Pm-3m ZrRh3(110) on I4/mmm Bi2O2Se(103) / r2SCAN+rVV10 (remark: this method failed a lab check: work of separation) / separation work 2.21 J m⁻²
Pnma PtSi(011) on Pna21 CdP2(100) / r2SCAN+rVV10 (remark: this method failed a lab check: work of separation) / separation work 1.36 J m⁻²
Pd(001) in contact with C-terminated W2C(110) (ζ-Fe2N type) / r2SCAN+rVV10 / ideal work of separation (W_sep) 3.50 J m⁻² / effective work of adhesion min(W_sep, 2γ_metal) 3.50 J m⁻² / wetting angle 48 deg / interlayer distance at the interface 1.73 Å
RuAl(100)/BaCl2(100) junction / r2SCAN+rVV10 (remark: this method failed a lab check: work of separation) / separation work 0.975 J m⁻²
TiO2(101) (I41/amd)/SrSb2O6(10-11) junction / r2SCAN+rVV10 / separation work 1.89 J m⁻² / minimum atom–atom distance between film and substrate 1.94 Å / interface dipole 0.52 eV
KLaO2(10-14)/SnO(001) junction / r2SCAN+rVV10 / separation work 0.293 J m⁻² / minimum atom–atom distance between film and substrate 3.65 Å / interface dipole -0.335 eV
Ca4P2O(001)/NdSF(001) junction / r2SCAN+rVV10 / separation work 0.50 J m⁻² / minimum atom–atom distance between film and substrate 2.92 Å / interface dipole -1.16 eV
bilayer PdTeI2 / r2SCAN+rVV10 / interfacial work of separation 0.307 J m⁻² / shear stiffness K_s 16.0 GPa/nm / vertical gap between the layers' outermost atomic centres 1.39 Å
Im-3m Fe(100) on Fm-3m KBr(100) / r2SCAN+rVV10 (remark: this method failed a lab check: work of separation) / separation work 0.382 J m⁻²
AuZn(110)/Pd(110) junction / r2SCAN+rVV10 / separation work 3.76 J m⁻² / minimum atom–atom distance between film and substrate 2.56 Å / Φ(AuZn) − Φ(Pd) 0.00369 eV
I41/a HfGeO4(103) on P-3m1 CaCd2Sb2(10-11) / r2SCAN+rVV10 / separation work 1.67 J m⁻² / minimum atom–atom distance between film and substrate 2.18 Å / interface dipole 1.89 eV
bilayer Nb2CS2 in the 1T phase / r2SCAN+rVV10 (remark: this method failed a lab check: work of separation) / interfacial work of separation 0.394 J m⁻²
Au(111) in contact with Bi2O3(010) (bismite type) / r2SCAN+rVV10 (remark: this method failed a lab check: a work of adhesion's change between two substrates) / ideal work of separation (W_sep) 0.59 J m⁻² / effective work of adhesion min(W_sep, 2γ_metal) 0.59 J m⁻² / wetting angle 121 deg
Nb2C(100)/BAsO4(100) junction / r2SCAN+rVV10 (remark: this method failed a lab check: work of separation) / separation work 3.45 J m⁻²
P21/c Ba2TiO4(10-1) on P21/m ZrSe3(001) / r2SCAN+rVV10 / separation work 0.34 J m⁻² / minimum atom–atom distance between film and substrate 3.16 Å / interface dipole -0.27 eV
Pm-3m RbAu(110) on C2/m As2Te3(201) / r2SCAN+rVV10 / separation work 0.47 J m⁻² / minimum atom–atom distance between film and substrate 2.69 Å / interface dipole -1.57 eV
Pt5Se4(001)/SrSnO3(001) junction / r2SCAN+rVV10 (remark: this method failed a lab check: work of separation) / separation work 0.76 J m⁻²
Nb2AlC(0001)/Nb2GaC(0001) junction / r2SCAN+rVV10 / separation work 5.94 J m⁻² / minimum atom–atom distance between film and substrate 3.07 Å / Φ(Nb2AlC) − Φ(Nb2GaC) 0.0274 eV
Sr3Sn2O7(100)/Sr3P4(110) junction / r2SCAN+rVV10 / separation work 0.76 J m⁻² / minimum atom–atom distance between film and substrate 2.42 Å / interface dipole -0.99 eV
Ir(110)/TiIr3(110) junction, fit 3 / r2SCAN+rVV10 / separation work 7.12 J m⁻² / minimum atom–atom distance between film and substrate 2.67 Å / Φ(Ir) − Φ(TiIr3) 0.318 eV
SnO(001)/KErTe2(0001) junction / r2SCAN+rVV10 / separation work 0.211 J m⁻² / minimum atom–atom distance between film and substrate 3.67 Å / interface dipole 1.83 eV
HfN(100)/HfO2(010) (Pbca) junction / r2SCAN+rVV10 (remark: this method failed a lab check: work of separation) / separation work 2.28 J m⁻²
SrGa4(112)/TiN(100) junction / r2SCAN+rVV10 / separation work 1.15 J m⁻² / minimum atom–atom distance between film and substrate 2.68 Å / Φ(SrGa4) − Φ(TiN) 1.08 eV
Pt(111) on La-ended La2SiO5(010) (X1 oxyorthosilicate structure) / r2SCAN+rVV10 (remark: this method failed a lab check: a work of adhesion's change between two substrates) / ideal work of separation (W_sep) 1.12 J m⁻² / effective work of adhesion min(W_sep, 2γ_metal) 1.12 J m⁻² / wetting angle 118 deg